We ran r²SCAN on rhombohedral Rb2PaTe3O12 (R-3m, no. 166) and found that its imaginary part of the interband dielectric function at 3 eV is 1.4 and its imaginary part of the interband dielectric function at 5 eV is 2.1. When trigonal YHf2N3 (P-3m1, no. 164) is calculated with r²SCAN, the imaginary part of the interband dielectric function at 3 eV is 0.52 and the imaginary part of the interband dielectric function at 5 eV is 3.9. We ran r²SCAN on tetragonal MgTi4Ni5 (P4/mmm, no. 123) and found that its imaginary part of the interband dielectric function at 0.5 eV is 75, its imaginary part of the interband dielectric function at 0.75 eV is 34, its imaginary part of the interband dielectric function at 1 eV is 22, its imaginary part of the interband dielectric function at 1.25 eV is 17, its imaginary part of the interband dielectric function at 1.5 eV is 11 and its imaginary part of the interband dielectric function at 2 eV is 9.0. When tetragonal BaIrAl6 (P4/mmm, no. 123) is calculated with r²SCAN, the imaginary part of the interband dielectric function at 3 eV is 15 and the imaginary part of the interband dielectric function at 5 eV is 6.3. When monoclinic TiPd8Al2 (C2/m, no. 12) is calculated with r²SCAN, the imaginary part of the interband dielectric function at 3 eV is 13 and the imaginary part of the interband dielectric function at 5 eV is 5.6. When CaAuInGa (C2/m) is calculated with r²SCAN, the imaginary part of the interband dielectric function at 0.5 eV is 37, the imaginary part of the interband dielectric function at 0.75 eV is 39, the imaginary part of the interband dielectric function at 1 eV is 32, the imaginary part of the interband dielectric function at 1.25 eV is 29, the imaginary part of the interband dielectric function at 1.5 eV is 27 and the imaginary part of the interband dielectric function at 2 eV is 20. When tetragonal ScHfAs2 (I41/amd, no. 141) is calculated with r²SCAN, the imaginary part of the interband dielectric function at 3 eV is 11 and the imaginary part of the interband dielectric function at 5 eV is 11. We ran r²SCAN on orthorhombic Y2ScCu4Si4 (Immm, no. 71) and found that its imaginary part of the interband dielectric function at 0.5 eV is 36, its imaginary part of the interband dielectric function at 0.75 eV is 19, its imaginary part of the interband dielectric function at 1 eV is 17, its imaginary part of the interband dielectric function at 1.25 eV is 16, its imaginary part of the interband dielectric function at 1.5 eV is 21 and its imaginary part of the interband dielectric function at 2 eV is 19. When Pd2O3 (Cmmm) is calculated with r²SCAN, the imaginary part of the interband dielectric function at 3 eV is 12 and the imaginary part of the interband dielectric function at 5 eV is 5.5. We ran r²SCAN on hexagonal Mg15Sn (P-6m2, no. 187) and found that its imaginary part of the interband dielectric function at 0.5 eV is 165, its imaginary part of the interband dielectric function at 0.75 eV is 109, its imaginary part of the interband dielectric function at 1 eV is 76, its imaginary part of the interband dielectric function at 1.25 eV is 45, its imaginary part of the interband dielectric function at 1.5 eV is 28 and its imaginary part of the interband dielectric function at 2 eV is 12. When TaMnRuIr (F-43m) is calculated with r²SCAN, the imaginary part of the interband dielectric function at 0.5 eV is 43, the imaginary part of the interband dielectric function at 0.75 eV is 33, the imaginary part of the interband dielectric function at 1 eV is 31, the imaginary part of the interband dielectric function at 1.25 eV is 30, the imaginary part of the interband dielectric function at 1.5 eV is 23 and the imaginary part of the interband dielectric function at 2 eV is 19. When cubic BaPd4Bi12 (Im-3, no. 204) is calculated with r²SCAN+rVV10, the imaginary part of the interband dielectric function at 3 eV is 13 and the imaginary part of the interband dielectric function at 5 eV is 5.1. When rhombohedral Hf4MoC3N2 (R-3m, no. 166) is calculated with r²SCAN, the imaginary part of the interband dielectric function at 3 eV is 8.1 and the imaginary part of the interband dielectric function at 5 eV is 11. When tetragonal CoCrN2 (I-42d, no. 122) is calculated with r²SCAN, the imaginary part of the interband dielectric function at 0.5 eV is 17, the imaginary part of the interband dielectric function at 0.75 eV is 20, the imaginary part of the interband dielectric function at 1 eV is 27, the imaginary part of the interband dielectric function at 1.25 eV is 33, the imaginary part of the interband dielectric function at 1.5 eV is 24 and the imaginary part of the interband dielectric function at 2 eV is 14. We ran r²SCAN on monoclinic LaCu3Si2 (C2/m, no. 12) and found that its imaginary part of the interband dielectric function at 3 eV is 13 and its imaginary part of the interband dielectric function at 5 eV is 8.7. We ran r²SCAN on BaFeGa3 (Pm-3m) and found that its imaginary part of the interband dielectric function at 3 eV is 17 and its imaginary part of the interband dielectric function at 5 eV is 4.9. When tetragonal YCuZnSi2 (I-4m2, no. 119) is calculated with r²SCAN, the imaginary part of the interband dielectric function at 3 eV is 17 and the imaginary part of the interband dielectric function at 5 eV is 9.8. When monoclinic LaRhCuSn2 (P21/m, no. 11) is calculated with r²SCAN, the imaginary part of the interband dielectric function at 3 eV is 9.7 and the imaginary part of the interband dielectric function at 5 eV is 8.0. We ran r²SCAN on Y2Mg3Au4 (P-3m1) and found that its imaginary part of the interband dielectric function at 3 eV is 8.0 and its imaginary part of the interband dielectric function at 5 eV is 5.5. We ran r²SCAN on tetragonal Sc4ZrPd (P4/mmm, no. 123) and found that its imaginary part of the interband dielectric function at 3 eV is 9.7 and its imaginary part of the interband dielectric function at 5 eV is 7.3. When tetragonal In3Te2Se (I4/mmm, no. 139) is calculated with r²SCAN+rVV10, the imaginary part of the interband dielectric function at 0.5 eV is 34, the imaginary part of the interband dielectric function at 0.75 eV is 8.2, the imaginary part of the interband dielectric function at 1 eV is 2.9, the imaginary part of the interband dielectric function at 1.25 eV is 1.3, the imaginary part of the interband dielectric function at 1.5 eV is 0.72 and the imaginary part of the interband dielectric function at 2 eV is 2.9. We ran r²SCAN on hexagonal Sc6PtSb2 (P-62m, no. 189) and found that its imaginary part of the interband dielectric function at 0.5 eV is 40, its imaginary part of the interband dielectric function at 0.75 eV is 27, its imaginary part of the interband dielectric function at 1 eV is 26, its imaginary part of the interband dielectric function at 1.25 eV is 27, its imaginary part of the interband dielectric function at 1.5 eV is 23 and its imaginary part of the interband dielectric function at 2 eV is 12. When Ta2NiS5 (Cmcm) is calculated with r²SCAN+rVV10, the imaginary part of the interband dielectric function at 3 eV is 8.6 and the imaginary part of the interband dielectric function at 5 eV is 5.8. We ran r²SCAN on orthorhombic Ni5GeAs2 (Immm, no. 71) and found that its imaginary part of the interband dielectric function at 0.5 eV is 104, its imaginary part of the interband dielectric function at 0.75 eV is 53, its imaginary part of the interband dielectric function at 1 eV is 36, its imaginary part of the interband dielectric function at 1.25 eV is 31, its imaginary part of the interband dielectric function at 1.5 eV is 26 and its imaginary part of the interband dielectric function at 2 eV is 17.